Simulation summary

TiMo4Co (C2/m) was studied in r²SCAN, where its avg. NN distance at the Co site (14 neighbors) equals 2.860 Å.